Computed values

Crystal, Space group, System, Theory, Result
BaAgAs, P-6m2, -, r2SCAN+rVV10, energy above the ground-state hull 9 meV per atom; energy of cohesion 3.76 eV atom⁻¹; theoretical density 6.48 g/cm3
MgZrCo, "Cmcm, orthorhombic", 9 GPa, LDA (VWN), average DOS within approximately ±0.2 eV of the Fermi level 0.683 states/eV per atom
BeTa₄Se₄S₄, "F4̄3m, cubic", -, r2SCAN+rVV10, average volume per atom 19 Å³ per atom
NaLiNpBr₆, "P3̄1c, trigonal", -, r2SCAN+rVV10 shifted to the HSE06 gap, refractive index extrapolated to infinite wavelength 1.87; optical permittivity ε_opt 3.49; index of refraction n for 589 nm light 1.92; Δn(λ → ∞) 0.017; birefringence value (Δn) at λ = 589 nm 0.020; V_d 20
TlCaLaBr₆, "P3̄1c, trigonal", -, r2SCAN+rVV10, mean Tl Bader volume 33.4 Å^3; mean Ca Bader volume 13.7 Å^3; mean La Bader volume 21.8 Å^3; mean Br Bader volume 43.1 Å^3
Cd₃₁SnSe₂₄S₈ (110) surface, "Cm, monoclinic", -, r²SCAN, γ_surf 0.3 J m⁻²
BaCoOS, "Cmcm, orthorhombic", -, HSE06, optical permittivity ε_opt 5.05; refractive index n 2.25; birefringence 0.121; electronic zero-frequency reflectivity R(0) 0.147; clamped-ion polarisability 10.5 Å³ per formula unit
ZrNiRhCu, Pmmm, -, r²SCAN, Zr-site V_zz -0.38 ×10²¹ V/m²; asymmetry parameter η of the Zr EFG tensor 0.16; size of the Zr NMR quadrupolar coupling C_Q 1.61 MHz; highest nuclear quadrupole resonance frequency of zirconium 0.481 MHz; Ni-site V_zz -3.62 ×10²¹ V/m²; asymmetry parameter η of the Ni EFG tensor 0.92